Calculated properties

We ran DFT-r2SCAN on GeNiTi in Pnma (-1.5% biaxial strain in the (001) plane) and found that its maximum first-shell bond length around titanium is 2.971 Å and its strain component in the direction normal to (001) is 1.161 %.
We ran DFT-PBEsol on Cr2Se2Te2Ti in Cm (-1% uniaxial strain along [100]) and found that its maximum first-shell bond length around titanium is 2.788 Å and its strain averaged over the two transverse directions is 0.220 %.